DFT results

We ran DFT (r2SCAN) on CaNi4AsP2 (space group P4/mmm) and found that its computed band gap is 0.00 eV.

When tetragonal Ba2 Ce1 Mo1 O6 (space group No. 87) is calculated with hybrid DFT (HSE06), the computed band gap is 1.31 eV.

We ran hybrid DFT (HSE06) on orthorhombic ordered Sr2Cu3Al0.5Ga0.5 (space group No. 42) (on the lattice of Sr4Au6AlGa) and found that its computed band gap is 0.00 eV.

We ran mBEEF on rhombohedral F6 Sr1 Ti1 (space group No. 148) and found that its computed band gap is 5.51 eV.

When LaAg3O4 (space group Pm-3n) (on the lattice of LaCu3O4) is calculated with HSE12s, the computed band gap is 0.00 eV.

When cubic As1 Ni1 Sc1 (space group No. 216) (-1.5% biaxial strain in the (001) plane, other dimensions held) is calculated with hybrid DFT (HSE06), the computed band gap is 0.70 eV.

When monoclinic Fr4CmO4 (space group No. 12) is calculated with hybrid DFT (HSE06), the computed band gap is 1.82 eV.

We ran DFT (r2SCAN) on BaMg2O3 (space group P-3m1) and found that its computed band gap is 1.86 eV.

We ran DFT (r2SCAN) on Mn3RhPt12 (space group P4/mmm) and found that its computed band gap is 0.00 eV.

We ran hybrid DFT (HSE06) on triclinic C15H16N4O (space group No. 2) and found that its computed band gap is 4.06 eV.

When CsRbPo4 (space group P4/mmm) is calculated with hybrid DFT (HSE06), the computed band gap is 0.00 eV.

We ran ωB97X on orthorhombic ordered Cu2Cd0.5Hg0.5Br4 (space group No. 38) and found that its computed band gap is 6.29 eV.

We ran HSEsol on hexagonal As1 Cs3 (space group No. 185) and found that its computed band gap is 0.53 eV.

When hexagonal Ba1 In2 O7 Zn3 (space group No. 186) is calculated with hybrid DFT (HSE06), the computed band gap is 2.67 eV.

When orthorhombic Ba1 O6 U2 (space group No. 62) is calculated with r2SCAN+U, the computed band gap is 2.29 eV.

When CrNpO4(OH)2 (space group P-1) is calculated with DFT (r2SCAN), the computed band gap is 0.08 eV.